DFT results

* LiMnPO4 (Pnma): revPBE calculated lowest direct bandgap 2.78 eV
* trigonal Hf3 S2 Se3 Te1 (P3m1): LDA D(E) averaged from about 0.2 eV below to about 0.2 eV above E_F 0.180 states/eV per atom
* orthorhombic Ag1 S4 Ti1 Zr1 (Imm2): r²SCAN magnetization 0.072 T, degree of spin polarisation at the Fermi energy 61 %
* cubic H3 Na1 Ni1 (Pm-3m): r²SCAN+U and HSE06 static dielectric constant 9.2
* rhombohedral C6H12N3OP (R3m): r²SCAN+D3(BJ) enthalpy of formation -0.21 eV/atom
* orthorhombic Al1 Gd3 S6 (Cmc21): r²SCAN, with HSE06's ε∞ static dielectric constant 12.6
* trigonal Be2 P2 Sr1 (P-3m1): GGA-PBEsol lowest zone-center optical phonon frequency (negative if imaginary) 120.6 cm-1
* LiSr2OsN4 (P21/m): r²SCAN CBM effective mass 4.00 m0
* BaCaAu2 (P4/mmm), (110) surface, 5.3 Å film: HSE06 D(E) averaged from about 0.2 eV below to about 0.2 eV above E_F 0.604 states/eV per atom
* La2NiAgZn (P21/m): r²SCAN ε″ (interband, 0.5 eV) 84, ε″ (interband, 0.75 eV) 55, ε″ (interband, 1 eV) 41, ε″ (interband, 1.25 eV) 29, ε″ (interband, 1.5 eV) 23, ε″ (interband, 2 eV) 18
* CoGeTe3 (R-3), at 300 K: r²SCAN+rVV10 frequency ω at which the normalized cumulative κ_L of 100 nm grains reaches 50% 53 cm-1, frequency ω at which the normalized cumulative κ_L of 100 nm grains reaches 90% 83 cm-1
* Ba2GaTiS5 (Cmc21): r²SCAN+rVV10 V_zz(Ga) -4.51 ×10²¹ V/m², EFG asymmetry parameter η at the Ga site 0.52, unsigned quadrupole coupling constant (QCC) of Ga 18.6 MHz, frequency of the uppermost Ga NQR line 9.72 MHz, V_zz(Ti) 5.80 ×10²¹ V/m², EFG asymmetry parameter η at the Ti site 0.20
* rhombohedral Ga7 S10 (R32): HSE06 ε_inf 5.04, RI 2.24, optical birefringence 0.094, sub-bandgap reflectance 0.147, electronic polarizability volume 52.7 Å³ per formula unit
* trigonal Cd3 S1 Te2 (P3m1), (11-20) surface plane, 8.9 Å film: GGA-PBEsol specific surface energy 0.24 J/m²
* rhombohedral B6 O18 Sn1 Sr7 (R-3): r²SCAN frequency of the highest polar LO mode 1375 cm-1
* monoclinic Ac2 Ce1 N4 U1 (P2/m): HSE06 largest sphere-integrated U moment magnitude 0.91 μ_B, largest sphere-integrated Ce moment magnitude 0.86 μ_B
* IrCdTlH6 (P312): r²SCAN V_zz(Cd) 22.6 ×10²¹ V/m², EFG asymmetry parameter η at the Cd site 0.00, V_zz(Tl) -8.86 ×10²¹ V/m², EFG asymmetry parameter η at the Tl site 0.00, V_zz(H) 1.26 ×10²¹ V/m², EFG asymmetry parameter η at the H site 0.18
* CaPbGeO5 (C2/c): r²SCAN per-atom electron population of the occupied Ge(4p) states 1.0, germanium 4p band centre (filled states only, valence band top at zero) -3.45 eV, per-atom electron population of the occupied O(2p) states 5.0, oxygen 2p band centre (filled states only, valence band top at zero) -1.84 eV
* tetragonal silver thioarsenate (I-42m): PET-OMat-S+D3(BJ) (machine-learned potential) (remark: without LO-TO splitting) highest phonon wavenumber at q = 0 (without LO–TO splitting) 352 cm-1
* orthorhombic Al3 As3 Ga2 Sb2 (Imm2): r²SCAN (remark: without LO-TO splitting) highest phonon wavenumber at q = 0 (without LO–TO splitting) 369 cm-1
* rhombohedral Ca1 In2 P2 (R-3m): r²SCAN+rVV10 V_zz(Ca) 0.52 ×10²¹ V/m², EFG asymmetry parameter η at the Ca site 0.00, unsigned quadrupole coupling constant (QCC) of Ca 0.518 MHz, frequency of the uppermost Ca NQR line 0.111 MHz, V_zz(In) -10.4 ×10²¹ V/m², EFG asymmetry parameter η at the In site 0.00
* chalcopyrite-type zinc tin antimonide, substitutional indium impurity at the tin site, 1 in 8: GGA-PBEsol substitution energy -0.01 eV
* monoclinic K1 Na1 Np1 Se3 (P21/m): r²SCAN+rVV10 net magnetic moment μ 0.00 μB per atom
* triclinic Ba2 Fe7 O18 (P-1): r²SCAN+U m_e* (9° from [111]) 1.2 m0, m_e* (12° from [1−11]) 2.2 m0, m_e* (19° from [10−1]) 9.7 m0